Calculated properties

Formula, Symmetry, Functional, Remark, Net moment [μB per atom]
KGeH3, Pnma, r2SCAN, -, 0.0
NiMnO(SO4), Imma, r2SCAN, -, 0.0
AlI2Cl, Cmc21, r²SCAN+D4, -, 0.0
RbLi4GaO4, C2221, r2SCAN, -, 0.0
NaTl2O2Cl3, Pmmn, r²SCAN+rVV10, -, 0.0
tetragonal scheelite BiVO4, I41/a, r²SCAN+D3, -, 0.0
KSeO2Cl, P21/m, r2SCAN, -, 0.0
BaSrBiFeO6, F-43m, r²SCAN+U, -, 0.0
Na3Ti2Si2O8(PO4), Cc, r2SCAN, -, 0.0
Ra4Ba2Au3As3, P-3m1, r²SCAN+rVV10, -, 0.0
MgMoTeO6, P21212, r²SCAN+rVV10, -, 0.0
La2URu3, P63/mmc, r2SCAN, the magnetic order is undecided, 0.0